{"formula": "tetragonal Mn2PtSn", "xc": "r2SCAN+rVV10", "unit-cell volume (Z = 2) [Å³]": 129.0}